First-principles data

## C15H16BrNO5 (P-1)
r2SCAN+rVV10 results
nitrogen 2p occupation number per atom: 1.9
mean energy of the filled nitrogen 2p states measured from the valence band edge: -8.18 eV
bromine 4p occupation number per atom: 5.0
mean energy of the filled bromine 4p states measured from the valence band edge: -2.34 eV

## Ir4LaSi4Y (P4/mmm)
DFT-r2SCAN results
lanthanum 5d occupation number per atom: 2.3
EF-referenced center of mass of the occupied La 5d partial DOS: -3.33 eV
lanthanum 4f occupation number per atom: 0.2
EF-referenced center of mass of the occupied La 4f partial DOS: -2.36 eV
yttrium 4d occupation number per atom: 2.1
EF-referenced center of mass of the occupied Y 4d partial DOS: -3.18 eV

## hcp In (P63/mmc)
DFT-r2SCAN results
indium 5s occupation number per atom: 1.3
EF-referenced center of mass of the occupied In 5s partial DOS: -4.44 eV
indium 5p occupation number per atom: 1.7
EF-referenced center of mass of the occupied In 5p partial DOS: -3.64 eV

## Bi3O16V4Y (C222)
DFT-r2SCAN results
yttrium 4d occupation number per atom: 1.1
mean energy of the filled yttrium 4d states measured from the valence band edge: -2.94 eV
bismuth 6s occupation number per atom: 1.8
mean energy of the filled bismuth 6s states measured from the valence band edge: -7.54 eV
bismuth 6p occupation number per atom: 1.1
mean energy of the filled bismuth 6p states measured from the valence band edge: -4.10 eV

## CuMnTe4 (P21/c)
r2SCAN+rVV10 results
tellurium 5p occupation number per atom: 4.4
EF-referenced center of mass of the occupied Te 5p partial DOS: -3.39 eV

## Au6Cu2Mn (C2/m)
DFT-r2SCAN results
manganese 3d occupation number per atom: 5.5
EF-referenced center of mass of the occupied Mn 3d partial DOS: -3.51 eV
copper 3d occupation number per atom: 9.8
EF-referenced center of mass of the occupied Cu 3d partial DOS: -2.46 eV
gold 5d occupation number per atom: 9.7
EF-referenced center of mass of the occupied Au 5d partial DOS: -4.69 eV

## NaCoZnH6 (P312)
DFT-r2SCAN results
cobalt 3d occupation number per atom: 8.0
mean energy of the filled cobalt 3d states measured from the valence band edge: -0.95 eV
zinc 3d occupation number per atom: 10
mean energy of the filled zinc 3d states measured from the valence band edge: -6.06 eV
hydrogen 1s occupation number per atom: 1.4
mean energy of the filled hydrogen 1s states measured from the valence band edge: -3.54 eV

## Ga3Rh4SnSr2 (P-4m2)
DFT-r2SCAN results
rhodium 4d occupation number per atom: 8.6
EF-referenced center of mass of the occupied Rh 4d partial DOS: -2.25 eV
gallium 4s occupation number per atom: 1.3
EF-referenced center of mass of the occupied Ga 4s partial DOS: -6.59 eV
gallium 4p occupation number per atom: 2.2
EF-referenced center of mass of the occupied Ga 4p partial DOS: -2.75 eV

## F6FeTl3 (P21/c)
r2SCAN+U results
thallium 6s occupation number per atom: 1.8
mean energy of the filled thallium 6s states measured from the valence band edge: -2.17 eV
thallium 6p occupation number per atom: 0.5
mean energy of the filled thallium 6p states measured from the valence band edge: -3.07 eV
iron 3d occupation number per atom: 5.5
mean energy of the filled iron 3d states measured from the valence band edge: -5.70 eV

## CsLi2TlCl6 (Cm)
r2SCAN+rVV10 results
cesium 5p occupation number per atom: 6.0
mean energy of the filled cesium 5p states measured from the valence band edge: -5.67 eV
thallium 6s occupation number per atom: 1.0
mean energy of the filled thallium 6s states measured from the valence band edge: -5.56 eV
thallium 6p occupation number per atom: 1.3
chlorine 3p occupation number per atom: 5.6

## Li2Mg3NpS6 (C2/m)
DFT-r2SCAN results
neptunium 6d occupation number per atom: 2.4
neptunium 5f occupation number per atom: 4.0
mean energy of the filled neptunium 5f states measured from the valence band edge: -0.63 eV
sulfur 3p occupation number per atom: 5.1
mean energy of the filled sulfur 3p states measured from the valence band edge: -2.13 eV

## Ge4NiPt3Sr2 (P-4m2)
DFT-r2SCAN results
germanium 4p occupation number per atom: 3.0
EF-referenced center of mass of the occupied Ge 4p partial DOS: -3.52 eV

## Bi3HfLa (Pbcm)
r2SCAN+rVV10 results
lanthanum 5d occupation number per atom: 2.1
lanthanum 4f occupation number per atom: 0.2
EF-referenced center of mass of the occupied La 4f partial DOS: -1.48 eV
hafnium 5d occupation number per atom: 3.0
EF-referenced center of mass of the occupied Hf 5d partial DOS: -2.03 eV
bismuth 6s occupation number per atom: 1.7

## AcSeS (P21/c)
r2SCAN+rVV10 results
actinium 6d occupation number per atom: 1.8
actinium 5f occupation number per atom: 0.4
mean energy of the filled actinium 5f states measured from the valence band edge: -2.76 eV
selenium 4p occupation number per atom: 4.2
mean energy of the filled selenium 4p states measured from the valence band edge: -3.17 eV
sulfur 3p occupation number per atom: 4.6

## Ba2GaHO14P4 (P-1)
DFT-r2SCAN results
hydrogen 1s occupation number per atom: 0.4
mean energy of the filled hydrogen 1s states measured from the valence band edge: -7.93 eV
phosphorus 3p occupation number per atom: 1.1
mean energy of the filled phosphorus 3p states measured from the valence band edge: -5.17 eV
oxygen 2p occupation number per atom: 5.1
mean energy of the filled oxygen 2p states measured from the valence band edge: -2.63 eV

## PtAlTaO6 (P42nm)
DFT-r2SCAN results
platinum 5d occupation number per atom: 7.6
mean energy of the filled platinum 5d states measured from the valence band edge: -3.77 eV
aluminum 3p occupation number per atom: 0.6
mean energy of the filled aluminum 3p states measured from the valence band edge: -5.08 eV
tantalum 5d occupation number per atom: 2.3
mean energy of the filled tantalum 5d states measured from the valence band edge: -4.78 eV

## InScSeTe (R3m)
r2SCAN+rVV10 results
scandium 3d occupation number per atom: 1.7
indium 5s occupation number per atom: 1.8
mean energy of the filled indium 5s states measured from the valence band edge: -4.26 eV
indium 5p occupation number per atom: 1.1
tellurium 5s occupation number per atom: 1.7
mean energy of the filled tellurium 5s states measured from the valence band edge: -11.70 eV

## N4Na3O12Rb (R32)
DFT-r2SCAN results
rubidium 4p occupation number per atom: 6.0
mean energy of the filled rubidium 4p states measured from the valence band edge: -8.58 eV
nitrogen 2p occupation number per atom: 1.8
mean energy of the filled nitrogen 2p states measured from the valence band edge: -7.82 eV
oxygen 2p occupation number per atom: 4.5
mean energy of the filled oxygen 2p states measured from the valence band edge: -3.17 eV

## B2La3Pd13 (P6/mmm)
DFT-r2SCAN results
boron 2p occupation number per atom: 2.3
EF-referenced center of mass of the occupied B 2p partial DOS: -4.59 eV

## Ni4Pd5Ag (P4/mmm)
DFT-r2SCAN results
nickel 3d occupation number per atom: 8.7
EF-referenced center of mass of the occupied Ni 3d partial DOS: -1.97 eV
palladium 4d occupation number per atom: 9.4
EF-referenced center of mass of the occupied Pd 4d partial DOS: -3.06 eV
silver 4d occupation number per atom: 9.8
EF-referenced center of mass of the occupied Ag 4d partial DOS: -4.55 eV

## Mn2TiSe3 (Pm)
r2SCAN+rVV10 results
manganese 3d occupation number per atom: 5.5
EF-referenced center of mass of the occupied Mn 3d partial DOS: -3.34 eV
titanium 3d occupation number per atom: 2.9
EF-referenced center of mass of the occupied Ti 3d partial DOS: -2.34 eV
selenium 4p occupation number per atom: 4.8
EF-referenced center of mass of the occupied Se 4p partial DOS: -3.96 eV

## Bi3InNa4S8 (R-3m)
DFT-r2SCAN results
bismuth 6s occupation number per atom: 2.0
mean energy of the filled bismuth 6s states measured from the valence band edge: -9.53 eV
bismuth 6p occupation number per atom: 2.1
indium 5s occupation number per atom: 0.9
mean energy of the filled indium 5s states measured from the valence band edge: -5.73 eV
indium 5p occupation number per atom: 1.5

## Ca3MgNi (C2/m)
DFT-r2SCAN results
nickel 3d occupation number per atom: 9.1
EF-referenced center of mass of the occupied Ni 3d partial DOS: -1.66 eV

## CLaNNi (P4/nmm)
DFT-r2SCAN results
carbon 2p occupation number per atom: 2.9
EF-referenced center of mass of the occupied C 2p partial DOS: -5.31 eV
nitrogen 2p occupation number per atom: 3.7
EF-referenced center of mass of the occupied N 2p partial DOS: -4.78 eV